DFT results

crystal & symmetry & functional & result \\
\hline
Ba2Au5Bi3 & Ibam & r2SCAN+rVV10 & first-neighbor distance r(Au–Bi) 2.74 angstrom; shortest Au–Au bond length 2.80 angstrom; first-neighbor distance r(Ba–Au) 3.58 angstrom \\
monoclinic Sr$_{2}$Bi$_{2}$O$_{2}$Se$_{3}$ & C2/m & r2SCAN & first-neighbor distance r(Bi–O) 2.08 angstrom; first-neighbor distance r(Sr–O) 2.47 angstrom; first-neighbor distance r(Bi–Se) 2.90 angstrom \\